Task: estimate the PET-OMAD-S (machine-learned potential) result for ordered Hf0.5Zr0.5O2 in Pmmn.
Answer: volume of the unit cell 131.7 Å³, number of atoms in the cell 12 and volume per atom 10.98 Å³

Q: What does r²SCAN+rVV10 give for Tl2SrCaCl6 in R3?
A: The unit cell volume (hexagonal axes) is 928.8 Å³ and the number of formula units Z is 3.

Task: estimate the DFT (PBEsol) result for LiY3S3Te2 in P-62m.
Answer: cell volume V 337.7 Å³ and number of formula units Z 1

Task: estimate the r²SCAN+rVV10 result for La4P2SeBr in P2/m.
Answer: volume of the unit cell (Z = 1) 224.6 Å³

Task: estimate the hybrid DFT (HSE06) result for Rh2In2Sn in P-3m1.
Answer: unit cell volume (5 atoms) 94.86 Å³

Q: What does DFT (PBE) give for VMo in P4/nmm?
A: The volume of the unit cell (Z = 2) is 58.16 Å³.

Task: estimate the PET-OMat-S+D3(BJ) (machine-learned potential) result for AlB7N8 in Cmm2.
Answer: cell volume V 286.6 Å³, number of atoms in the cell 32 and volume per atom 8.956 Å³

Q: What does DFT (r2SCAN) give for Ba2AgIn7 in P-4m2?
A: The cell volume (10 atoms) is 293.2 Å³.

Q: What does DFT (r2SCAN) give for TaSi in P2_13?
A: The conventional cell volume (Z = 4) is 126.2 Å³.

Task: estimate the DFT (PBEsol) result for LuIn2Ga in P4/mmm.
Answer: volume of the unit cell 85.66 Å³ and number of atoms in the cell 4

Task: estimate the DFT (PBEsol) result for Ba2SrPbS4 in P2/m.
Answer: conventional cell volume (8 atoms) 231.0 Å³

Q: What does DFT (PBE) give for TaVFe in Amm2?
A: The unit cell volume (Z = 8) is 335.8 Å³ and the volume per atom is 13.99 Å³.

Task: estimate the DFT (PBEsol) result for PdAu2 in Fmmm.
Answer: volume of the unit cell 193.3 Å³ and number of formula units Z 4

Q: What does DFT (PBE) give for Ga2AlP2As in P3m1?
A: The volume of the conventional unit cell (Z = 1) is 130.6 Å³.

Task: estimate the SevenNet-0 (machine-learned potential) result for CdPd6Au in P4/mmm.
Answer: volume of the unit cell 131.1 Å³ and number of atoms in the cell 8

Task: estimate the DFT (PBE) result for DyFe9Pb2 in P4/mbm.
Answer: volume of the unit cell 363.6 Å³ and number of formula units Z 2

Q: What does DFT (r2SCAN) give for Mn2TaSn in Fm-3m?
A: The cell volume is 259.8 Å³ and the number of formula units Z is 4.

Task: estimate the DFT (r2SCAN) result for BaSrZrHfO6 in Pmmm.
Answer: cell volume 144.2 Å³, number of formula units Z 1 and volume per atom 14.42 Å³

Q: What does r²SCANh give for LiSrAs in Pnma?
A: The unit cell volume (Z = 4) is 278.2 Å³.

Task: estimate the DFT (PBEsol) result for ZrMo7 in P4/mmm.
Answer: volume of the unit cell 126.8 Å³ and number of atoms in the cell 8

Task: estimate the vdW-DF-cx result for SrBi2Se4 in R-3m.
Answer: conventional cell volume (hexagonal axes, 21 atoms) 607.5 Å³

Task: estimate the DFT (PBEsol) result for Ni3Fe in R-3m.
Answer: unit cell volume (hexagonal axes, Z = 3) 126.7 Å³ and volume per atom 10.56 Å³

Task: estimate the DFT (PBEsol) result for cobalt mononitride (CoN) in Fm-3m.
Answer: volume of the unit cell (Z = 4) 61.62 Å³

Q: What does DFT-LDA give for MgBi2O6 in P-31m?
A: The volume of the unit cell is 114.5 Å³ and the number of atoms in the cell is 9.